First-principles data

At the a calculation of effective masses (r²SCAN on HSE06's structure, without spin-orbit coupling) level, CdO2Tl2 [P-3m1, trigonal] shows a mean hole mass of 0.73 mₑ, a density-of-states mass of the electrons of 0.22 mₑ, an electron mass in the lightest direction of 0.15 mₑ, an electron mass in the heaviest direction of 0.28 mₑ, an electrons' distance to the next band at their edge of 3.24 eV and a density-of-states mass of the holes of 2.43 mₑ. At the r²SCAN, averaged at 300 K level, Y2In4O9 [P-3c1] shows a mean hole mass of 10.19 mₑ.